We ran r2SCAN meta-GGA on CrMn2Ru (P4/mmm) and found that its magnetisation μ_0M is 0.87 T and its spin polarization at the Fermi level is 62 %.
When K4CaCe3S8 (R-3m, No. 166) is calculated with r2SCAN+rVV10, the magnetisation μ_0M is 0.054 T and the spin polarization at the Fermi level is 100 %.
We ran r2SCAN meta-GGA on Nb5Mo4Fe (P4/mmm, No. 123) and found that its magnetisation μ_0M is 0.074 T and its spin polarization at the Fermi level is 9 %.
We ran r2SCAN meta-GGA on Ni9Se8 (Fm-3m, No. 225) and found that its magnetisation μ_0M is 0.16 T and its spin polarization at the Fermi level is 35 %.
When Na4ZnCr3O8 (R-3m, No. 166) is calculated with r2SCAN+U, the magnetisation μ_0M is 0.57 T and the spin polarization at the Fermi level is 100 %.
We ran r2SCAN meta-GGA on Cr5Se8 (C2/m, No. 12) and found that its magnetisation μ_0M is 0.55 T and its spin polarization at the Fermi level is 96 %.
When RbGdP2Se6 (P21) is calculated with r2SCAN+rVV10, the magnetisation μ_0M is 0.30 T.
We ran r2SCAN meta-GGA on Fe2Ga (P-62m, No. 189) and found that its magnetisation μ_0M is 1.61 T and its spin polarization at the Fermi level is -20 %.